compound & space group & theory & remark & result \\
\hline
cubic PaIr$_{3}$ & Pm$\bar{3}$m & DFT (r2SCAN) & - & total magnetic moment per formula unit 0.00 μB \\
tetragonal SnF$_{4}$ & I4/mmm & DFT (r2SCAN) & - & total spin moment per formula unit 0.00 μB \\
cubic Ag$_{2}$MnSn & Fm$\bar{3}$m & WC & another spin order may be lower & magnetic moment 4.18 μB/formula unit \\
tetragonal VFeCoGa & P4$_{2}$22 & v2-sregTM & another spin order may be lower & magnetic moment 1.00 μB/formula unit \\
wolframite-type NiWO$_{4}$ & - & DFT (r2SCAN) & - & total spin moment 0.00 μB/formula unit \\
orthorhombic BaSrAuSi$_{3}$ & Fmmm & DFT (r2SCAN) & - & net magnetic moment 0.00 μB/formula unit \\
Ba2Sc2(B2O5)(BO3)2 & P21/c & DFT (r2SCAN) & - & total magnetic moment per formula unit 0.00 μB \\
tetragonal LiInSb$_{2}$ & P$\bar{4}$2$_{1}$m & DFT (r2SCAN) & - & net magnetic moment per formula unit 0.00 μB \\